TaVIr10 [C2/m] was studied in r²SCAN, where its conventional cell volume equals 343.6 Å³ and its number of atoms in the cell equals 24. Within r²SCAN, Li3PdH4 [P-6m2] is found to have a conventional cell volume of 68.32 Å³ and a number of atoms in the cell of 8.